DFT results

AM05 run on Zn3Zr [Pm-3m, no. 221] finished: volume of the unit cell (4 atoms) = 62.41 Å³
PBE run on Nb4As3P [C2, no. 5] finished: unit cell volume = 276.6 Å³, number of formula units Z = 2, volume per atom = 17.29 Å³